Computed values

Formula  Space group  Method  Remark  Result
monoclinic Tl3Mn2ScSe6 (thallium manganese scandium selenide)  #12  r2SCAN  -  total magnetic moment 8.21 μB per formula unit
orthorhombic Ba-Pd-Tl-Bi compound BaPdTlBi  #63  r²SCAN+rVV10  -  total magnetic moment per formula unit 0.00 μB
monoclinic AgNiCoO4 (silver nickel cobalt oxide)  #10  r2SCAN  -  net magnetic moment 0.00 μB/formula unit
monoclinic Sn2CaBaTe2O12  #4  r2SCAN  -  total magnetic moment 0.00 μB per formula unit
monoclinic Ag2MoO5 (silver molybdenum oxide)  #15  r²SCAN+U  -  total magnetic moment 0.00 μB per formula unit
orthorhombic C6H8MnN10O2  #41  r²SCAN+rVV10  -  magnetic moment 0.00 μB per formula unit
monoclinic Ti3Hf3C5O  #8  r2SCAN  -  total magnetic moment per formula unit 0.00 μ_B
monoclinic V(C4O4)F·2H2O  #14  r²SCAN+U+rVV10  -  net moment per formula unit 0.00 μB
orthorhombic RbP4N7  #62  r²SCAN+rVV10  -  total magnetic moment 0.00 μB per formula unit
NaCa3B8C12  Pmm2  r2SCAN  -  net magnetic moment 0.00 μB/formula unit
TlTiV2F10  Fdd2  PBE+U  -  magnetic moment 0.00 μB/formula unit
tetragonal Rb2CaCuF6 (rubidium calcium copper fluoride)  #123  r2SCAN  the magnetic order is undecided  magnetic moment 0.00 μB/formula unit
tetragonal Ba15Cu32SnO32 (barium copper tin oxide)  #119  HSE06  -  net magnetic moment 0.00 μB per formula unit
rhombohedral Ca-Y compound Ca3Y  #166  r2SCAN  -  magnetic moment per formula unit 0.00 μB
rhombohedral Ag-Au-In compound Ag7Au11In2  #166  r2SCAN  -  magnetic moment per formula unit 0.00 μB
orthorhombic SrMgN (strontium magnesium nitride)  #63  r2SCAN  -  magnetic moment 0.00 μB per formula unit
tetragonal Ti-Fe-Co-Ni compound TiFe2Co2Ni  #129  r2SCAN  -  net moment 0.47 μB/formula unit
hexagonal HgP2 (mercury phosphide)  #194  optB86b-vdW  -  magnetic moment 0.00 μB per formula unit
orthorhombic MgZnS2 (magnesium zinc sulfide)  #31  HSE06  -  total spin moment per formula unit 0.00 μB
triclinic WBS4  #1  HSE06+D3  -  total spin moment 0.00 μB per formula unit
cubic Ru-Ir compound RuIr  #221  PBE  doubtful; another spin order may be lower  magnetic moment 1.78 μB/formula unit
orthorhombic Nb-Ni-Ga compound NbNiGa  #63  r2SCAN  -  total magnetic moment per formula unit 0.9 μ_B
monoclinic germylpotassium  #8  r²SCAN+rVV10  -  magnetic moment 0.00 μB/formula unit
FeCo2Mn  C2/m  WC  another spin order may be lower  magnetic moment 8.00 μB/formula unit
rhombohedral BiBS3  #148  HSE06+D3  -  total magnetic moment per formula unit 0.00 μB
monoclinic SrSe3 (strontium selenide)  #7  r²SCAN+rVV10  -  total spin moment per formula unit 0.00 μB
tetragonal NpSbSe  #129  PBEsol  another spin order may be lower  total magnetic moment 3.80 μB/formula unit
hexagonal Sc6Sn2As (scandium tin arsenide)  #189  r2SCAN  -  magnetic moment 4.44 μB per formula unit
cubic CsCrSe2 (cesium chromium selenide)  #227  PBE  -  total magnetic moment per formula unit 3.0 μB
cubic Rb2AgNiF6 (rubidium silver nickel fluoride)  #225  PBEsol+SOC  -  magnetic moment per formula unit 1.01 μB
CuCrO2  C2/m  mBJ  -  total magnetic moment per formula unit 0.00 μ_B
Rh2SbTe6  Pmn21  r²SCAN+rVV10  -  magnetic moment per formula unit 0.00 μB